[SCAN] Be3B14 (R3m): unit cell volume (hexagonal axes) = 360.1 Å³, number of atoms in the cell = 51, volume per atom = 7.060 Å³
[HSE06] Rh2Ni4AlGe5 (I4/mmm, #139): conventional cell volume = 307.1 Å³, number of atoms in the cell = 24
[PBEsol] MgGe2ZnO4 (P3m1, #156): unit cell volume = 113.3 Å³, number of formula units Z = 1
[r²SCAN+SOC] MgPd2In3 (P6/mmm, #191): unit cell volume (Z = 1) = 127.1 Å³
[r2SCAN] cubic diamond (C): unit-cell volume = 45.19 Å³, number of atoms in the cell = 8, volume per atom = 5.649 Å³
[r²SCAN+D3(BJ)] SnTi3S8 (R-3m, #166): conventional cell volume (hexagonal axes) = 742.0 Å³, number of atoms in the cell = 36
[PBEsol] Ti2NbN3 (Immm, #71): cell volume (Z = 2) = 116.6 Å³, volume per atom = 9.719 Å³
[PBEsol] TiPtSi2 (Pmn21, #31): unit cell volume (Z = 2) = 120.5 Å³
[PBEsol] La6AsPSe4 (C2/m): volume of the unit cell = 657.5 Å³, number of atoms in the cell = 24
[LDA] AlB2Sb3 (Fmm2, #42): unit cell volume = 572.4 Å³, number of formula units Z = 4
[r²SCAN+SOC] PtRhNiAl3 (I4/mmm, #139): unit-cell volume = 314.2 Å³, number of formula units Z = 4
[r²SCAN+rVV10] HgInZrI6 (P312, #149): volume of the conventional unit cell (9 atoms) = 396.4 Å³
[rev-vdW-DF2] TaSn3TeS5Se2 (Pm, #6): conventional cell volume = 298.5 Å³, number of formula units Z = 1
[HSE06] Ra2AcNbO6 (C2/m): unit cell volume (20 atoms) = 343.6 Å³
[PBEsol] Mn2Fe2Pd3 (Imm2, #44) (remark: doubtful): volume of the unit cell (14 atoms) = 177.4 Å³
[optB86b-vdW] Na2Ba6Pd (Fm-3m, #225): cell volume V (Z = 4) = 1870 Å³